Crystal	Space group	Functional	Result
Ca3Fe4Ga4	I-43m	DFT (PBE)	volume of the conventional unit cell 424.2 Å³; number of formula units Z 2
NbO	Pm-3m	MACE-MPA-0 (machine-learned potential)	volume of the conventional unit cell (Z = 3) 76.71 Å³
GaBiS2	P2/c	HSE06 hybrid DFT	volume of the conventional unit cell (8 atoms) 180.1 Å³
H5AsP2O10	P-1	r²SCAN+D3(BJ)	volume of the conventional unit cell 168.8 Å³; number of atoms in the cell 18
GeSbSe	Pnna	HSE06+D3	volume of the conventional unit cell 667.9 Å³; number of atoms in the cell 24; volume per atom 27.83 Å³
Rb2WF6	P-3m1	r²SCAN+U	volume of the conventional unit cell (Z = 1) 150.6 Å³; volume per atom 16.73 Å³
Sr3OsO6	P21/c	DFT (PBE)	volume of the conventional unit cell 299.6 Å³; number of atoms in the cell 20
KScMo2O8	P-3m1	r2SCAN meta-GGA	volume of the conventional unit cell (12 atoms) 208.3 Å³
ordered Sn0.5Ge0.5SSe	C2/m	r²SCAN+D3(BJ)	volume of the conventional unit cell (12 atoms) 279.5 Å³
MgZn3SnSiO8	R3m	DFT (PBEsol)	volume of the conventional unit cell (hexagonal axes) 444.3 Å³; number of formula units Z 3
CuAu5Sn4	I4	PET-MAD-S 1.6 (machine-learned potential)	volume of the conventional unit cell (20 atoms) 417.5 Å³
Zr2ZnIn	Cmmm	r2SCAN meta-GGA	volume of the conventional unit cell (Z = 2) 162.1 Å³
Ba2V2Te2O11	P21/m	RPBE	volume of the conventional unit cell (Z = 2) 623.9 Å³; volume per atom 18.35 Å³
ScP2	P6/mmm	DFT (PBE)	volume of the conventional unit cell 50.62 Å³; number of atoms in the cell 3; volume per atom 16.87 Å³
ThPd	Pnma	r2SCAN meta-GGA	volume of the conventional unit cell 195.4 Å³; number of formula units Z 4
NaAlGeO4	Cmc21	r2SCAN meta-GGA	volume of the conventional unit cell (Z = 4) 260.7 Å³